Task: estimate the r²SCAN result for MoZrN2 [P63/mmc, no. 194].
Answer: unit cell volume (8 atoms) 88.12 Å³

Task: estimate the r²SCAN result for Hf2Ir [Fd-3m, no. 227].
Answer: volume of the unit cell (96 atoms) 1882 Å³

Task: estimate the HSE result for L12 Pt3Ni [Pm-3m] (remark: doubtful).
Answer: volume of the unit cell (4 atoms) 57.56 Å³ and volume per atom 14.39 Å³

Task: estimate the HSE06+D3(BJ) result for ZrPtSSe3 [P3m1, no. 156].
Answer: cell volume 128.0 Å³ and number of formula units Z 1

Task: estimate the GGA-PBE result for Hf3InN4 [Pm-3m, no. 221].
Answer: unit cell volume 96.89 Å³, number of atoms in the cell 8 and volume per atom 12.11 Å³

Q: What does GGA-PBEsol give for In6PSb5 [Pm]?
A: The cell volume is 395.5 Å³ and the number of atoms in the cell is 12.

Task: estimate the MACE-MPA-0 (machine-learned potential) result for HfVW2 [Cmmm, no. 65].
Answer: volume of the conventional unit cell (8 atoms) 134.1 Å³

Q: What does GGA-PBEsol give for AlAg2 [I4/mmm, no. 139]?
A: The unit cell volume is 95.98 Å³ and the number of atoms in the cell is 6.

Task: estimate the SOGGA11 result for Ca6SnSiO2 [P4/mmm, no. 123].
Answer: cell volume 234.2 Å³ and number of formula units Z 1

Q: What does PBE+U give for AgCuCoO2 [Pnma, no. 62]?
A: The unit cell volume (20 atoms) is 257.4 Å³.

Task: estimate the r2SCAN+rVV10 result for PbSn3Se4 [Pm, no. 6].
Answer: unit cell volume 217.4 Å³, number of atoms in the cell 8 and volume per atom 27.18 Å³

Q: What does r²SCAN give for Ta4Al4Si2C9 [P-3m1, no. 164]?
A: The unit cell volume (Z = 1) is 209.4 Å³.